Simulation summary

We ran r²SCAN on MgTe [Fm-3m] and found that its formation energy per atom is -1.0 eV/atom. In the lab, MgTe (phase not stated) shows a formation enthalpy of -50 kcal/mol (298 K).
When 2H-Ge is calculated with r²SCAN, the formation energy per atom is 0.0 eV/atom.
When CuAuNiSn2 [P3m1] is calculated with PBEsol, the formation energy per atom is -0.1 eV/atom.
We ran r2SCAN+rVV10 on Rb2KYCl6 [P21/c] and found that its formation energy per atom is -2.5 eV/atom.
When Cs2VAs2 [Ibam] is calculated with r2SCAN+rVV10, the formation energy per atom is -0.7 eV/atom.
When ScMo2N3 [P63/mmc] is calculated with r²SCAN, the formation energy per atom is -1.0 eV/atom.
When ZrMnCoSn [F-43m] is calculated with r²SCAN, the formation energy per atom is -0.1 eV/atom.
When RbKPb2Sb2 [P3m1] is calculated with r2SCAN+rVV10, the formation energy per atom is -0.4 eV/atom.
We ran r2SCAN+rVV10 on Rb2BiUTe4 [P2/m] and found that its formation energy per atom is -1.0 eV/atom.
We ran r2SCAN+rVV10 on ordered Ga0.2Al0.8As [P3m1] and found that its formation energy per atom is -0.6 eV/atom.
We ran PBE0 on LaNdO3 [Pna21] and found that its formation energy per atom is -3.5 eV/atom.
We ran PBEsol on Ba12Sr10CaMg [C2/m] (remark: doubtful: it relaxed to a cell whose proportions differ from the given one's by over 8%) and found that its formation energy per atom is 0.0 eV/atom.
When Zr2WTi2C5 [R-3m] (R-3m order with 25% unlike pairs) is calculated with r²SCAN, the formation energy per atom is -0.8 eV/atom.
When LaY2Ni [Pnma] is calculated with r²SCAN, the formation energy per atom is -0.2 eV/atom.
We ran r²SCAN on PuTaO4 [P2/c] and found that its formation energy per atom is -3.4 eV/atom.
When MgYPdAg [F-43m] is calculated with SG4, the formation energy per atom is -0.5 eV/atom.